Task: estimate the DFT (PBEsol) result for La2Cu2Cd in Immm, no. 71.
Answer: volume 22.6 Å³/atom

Q: What does DFT (r2SCAN) give for Sr(OH)F in Pmn2_1, no. 31?
A: The distance to the next valence band is 0.00 eV.

Q: What does DFT (r2SCAN) give for TiSn(PO4)2 in P21/m?
A: The calculated band gap is 2.22 eV.

Q: What does r²SCAN with HSE06 band edges give for Al replacing Ge in K2NiF4-type Ca2GeO4 (remark: further charges may be stable)?
A: The transition level above valence band (0/-1) is 1.07 eV and the transition level below conduction band (0/-1) is 4.01 eV.

Task: estimate the r²SCAN+rVV10 result for TlSbTe2 in R-3m.
Answer: gap slope with pressure -87.8 meV/GPa, calculated gap slope with log volume 3.07 eV, calculated least direct gap slope with log volume 3.07 eV and hydrostatic bulk modulus 35.0 GPa

Task: estimate the DFT (r2SCAN) result for TaNb6Mo5 in Cmmm.
Answer: volume 16.9 Å³/atom

Task: estimate the DFT (r2SCAN) result for ZrTi2InC in P4/mmm, no. 123.
Answer: site moments (Zr) 0.07 μB, site moments (Ti) 0.28 μB, site moments (In) -0.03 μB and site moments (C) -0.04 μB

Q: What does DFT (r2SCAN) give for the vacancy–H complex (V_{O}–H_{i}) in hexagonal La2O3 in P-3m1, no. 164?
A: The binding energy (positive if they attract) (v_O(+2) + H_i(+1) → v_O–H_i(+3)) is -0.37 eV and the binding energy (positive if they attract) (v_O(-2) + H_i(-1) → v_O–H_i(-3)) is 0.18 eV.

Task: estimate the r²SCAN+rVV10 with HSE06 band edges result for YPt3(110) on ThS2(011) (remark: this method failed a lab check: a barrier's change between two metals on one substrate).
Answer: electron barrier 0.19 eV and hole barrier 1.46 eV

Q: What does DFT (r2SCAN) give for the 99Ru Mössbauer spectrum of BaLa2Ru in R-3m?
A: The isomer shift against Ru metal (Ru) is 0.39 mm/s, the quadrupole coupling (Ru) is -0.27 mm/s and the field gradient's asymmetry (Ru) is 0.00.

Task: estimate the r²SCAN+SOC result for valence-band holes in ScTiTaO6 in P4_2nm, no. 102.
Answer: Seebeck coefficient at 900 K (doping 1e+18 per cm³) 725 μV/K, Seebeck coefficient at 900 K (doping 1e+19 per cm³) 526 μV/K, Seebeck coefficient at 900 K (doping 1e+20 per cm³) 330 μV/K and Seebeck coefficient at 900 K (doping 1e+21 per cm³) 148 μV/K

Q: What does r²SCAN with HSE06 band edges give for Hf on Ta's site in monoclinic RbTaO3 in C2/m (site 4h at 0 0.19 0.5)?
A: The unpaired electrons (charge +2) is 1, the unpaired electrons (charge +1) is 0.00, the unpaired electrons (charge 0) is 1 and the unpaired electrons (charge -1) is 0.00.

Task: estimate the r²SCAN+rVV10 result for SrH4P2O6 in P-1.
Answer: isochoric specific heat at 298 K 0.691 J/(g K)

Q: What does DFT (r2SCAN) give for NpNi2Ge2 in I4/mmm, no. 139?
A: The largest spin moment within a sphere is 3.67 μB.

Task: estimate the r²SCAN+U result for Ba3CrHf2O9 in C2/m, no. 12.
Answer: energy above hull 40 meV/atom, density 7.82 g/cm³ and formation energy with spin-orbit coupling -3.340 eV/atom

Task: estimate the r²SCAN+rVV10 with HSE06 band edges result for an Ag antisite on the In site in AgIn2AsS2 in I-4m2, no. 119 (in the growth regime where the defect forms most readily) (remark: further charges may be stable).
Answer: formation energy with Fermi level in mid gap 1.62 eV